Compound & Space group & Method & Volume [Å³ per atom] \\
\hline
Sm4EuNi3C & P21/m & r²SCAN & 22.7 \\